TPSSh gives RaSrPd2O6 (P3m1) (remark: doubtful: it includes the strain energy of another functional's geometry) a ΔH_mix relative to RaPdO3 (P63mc) and SrPdO3 (P63mc) of 13.27 meV atom⁻¹.